First-principles data

| compound | symmetry | method | result |
|---|---|---|---|
| Pd | - | DFT-PBEsol | volume of the unit cell 58.40 Å³; number of atoms in the cell 4; volume per atom 14.60 Å³ |
| tetragonal Au5SbSi | P4/mmm | DFT-PBEsol | volume of the conventional unit cell (Z = 1) 128.3 Å³ |
| monoclinic Ge2NbSi2W | C2/m | DFT (LDA) | cell volume V 173.3 Å³; number of atoms in the cell 12 |
| trigonal gallium aluminum arsenide Ga2AlAs3 | P-3m1 | DFT (LDA) | unit cell volume 110.1 Å³; number of formula units Z 1; volume per atom 18.35 Å³ |
| Hf2NbAu | P4/mmm | MS1 | conventional cell volume 76.13 Å³; number of formula units Z 1; volume per atom 19.03 Å³ |
| hexagonal B2SSbZr4 | P-6m2 | SevenNet-0 (machine-learned potential) | unit-cell volume 141.2 Å³; number of formula units Z 1; volume per atom 17.66 Å³ |
| tetragonal calcium scandium niobium oxide Ca2ScNbO6 | P4/mmm | MACE-MPA-0+D3(BJ) (machine-learned potential) | conventional cell volume 130.5 Å³; number of atoms in the cell 10; volume per atom 13.05 Å³ |
| tetragonal Ta-Fe-Ga compound TaFeGa5 | P4/mmm | DFT (LDA) | cell volume 103.1 Å³; number of formula units Z 1 |
| LuAgCd | P-62m | DFT-r2SCAN | cell volume (Z = 3) 196.4 Å³; volume per atom 21.82 Å³ |
| trigonal zirconium niobium carbide ZrNbC2 | P-3m1 | MACE-MPA-0 (machine-learned potential) | conventional cell volume 51.24 Å³; number of atoms in the cell 4; volume per atom 12.81 Å³ |
| monoclinic cerium magnesium germanide Ce4Mg7Ge6 | C2/m | DFT-r2SCAN | unit-cell volume 791.9 Å³; number of atoms in the cell 34 |
| hexagonal Tc-Be compound TcBe2 | P-62m | DFT-r2SCAN | unit cell volume 88.02 Å³; number of formula units Z 3; volume per atom 9.780 Å³ |